- ZnCa2Si (P2_1/m, no. 11): r2SCAN maximum ρλ over the transport axes 328 ×10⁻¹⁶ Ω m²
- AlPd5Te (P4/mmm, no. 123): r2SCAN maximum ρλ over the transport axes 20.3 ×10⁻¹⁶ Ω m²
- Mg2MoRh5B2 (P4/mbm): r2SCAN maximum ρλ over the transport axes 30.8 ×10⁻¹⁶ Ω m²
- Co4YCaGe4 (P4/mmm, no. 123): r2SCAN maximum ρλ over the transport axes 21.0 ×10⁻¹⁶ Ω m²
- Rh5PdAl6 (Immm): r2SCAN maximum ρλ over the transport axes 17.6 ×10⁻¹⁶ Ω m²
- Al3Zn5Ca2 (P-4m2, no. 115): r2SCAN maximum ρλ over the transport axes 14.8 ×10⁻¹⁶ Ω m²
- V2Fe3Ge (P63/mmc): r2SCAN maximum ρλ over the transport axes 18.4 ×10⁻¹⁶ Ω m²
- GaAu5Pd2 (Pbam, no. 55): r2SCAN maximum ρλ over the transport axes 20.2 ×10⁻¹⁶ Ω m²
- Y4SiTe3 (P2/c, no. 13): r2SCAN+rVV10 maximum ρλ over the transport axes 38.2 ×10⁻¹⁶ Ω m²
- Y3Ca4S8 (C2/m, no. 12): r2SCAN maximum ρλ over the transport axes 62.7 ×10⁻¹⁶ Ω m²
- SnPd3Te (Pmc2_1, no. 26): r2SCAN maximum ρλ over the transport axes 27.7 ×10⁻¹⁶ Ω m²
- Sn3Y10Te3 (P-62m, no. 189): r2SCAN maximum ρλ over the transport axes 44.5 ×10⁻¹⁶ Ω m², spin polarization of the current 52 %